Computed values

With r2SCAN shifted to the HSE06 gap, we obtain for CaBi(BO3)2 (space group R-3) a long-wavelength limit of the optical refractive index n∞ of 2.10, an optical permittivity ε_opt of 4.43, an index of refraction n for 589 nm light of 2.53 and a long-wavelength Δn of 0.254.